Simulation summary

Within r²SCAN, Al2 Sn1 Te4 in C2 is found to have a unit cell volume (14 atoms) of 490.6 Å³.

Within vdW-DF3-opt2, Hg1 Pt2 Sc1 in P4/mmm is found to have a volume of the unit cell (Z = 1) of 69.01 Å³.

Ga4 O8 Ti1 in C2/m was studied in r²SCAN, where its volume of the conventional unit cell equals 290.2 Å³, its number of formula units Z equals 2 and its volume per atom equals 11.16 Å³.

KLi2AsBr6 in R-3 was studied in PET-OMat-S+D3(BJ) (machine-learned potential), where its cell volume V (hexagonal axes, 30 atoms) equals 888.6 Å³.

Within SevenNet-l3i5 (machine-learned potential), Sr2FeTaO6 in P4/mmm is found to have a conventional cell volume (10 atoms) of 130.8 Å³.

α-MgH2 in P42/mnm was studied in r²SCAN, where its cell volume V (6 atoms) equals 60.24 Å³.

Cu3 S1 Se1 Tl2 in R3m was studied in r²SCAN, where its unit-cell volume (hexagonal axes, 21 atoms) equals 437.7 Å³.

Within PET-OMat-S (machine-learned potential), Ge1 Mg2 Se4 in I4̄2m is found to have a volume of the conventional unit cell (Z = 2) of 397.9 Å³.